First-principles data

| compound | theory | G₀W₀ onset energy for fast impact ionization by hot electrons [eV] | one-shot GW band gap adopted for the impact-ionization rate calculation [eV] | hole energy at the onset of rapid impact ionization from G₀W₀ [eV] | G_0W_0 lifetime τ_e at E − E_CBM = 15 eV [fs] |
|---|---|---|---|---|---|
| cubic antiperovskite Ca3PN | G₀W₀@r2SCAN | 6.48 | 2.06 | 9.1 | 0.37 |